Task: estimate the DFT-HSE06 result for Mg2CrF6 (P42/mnm).
Answer: calculated band gap 3.72 eV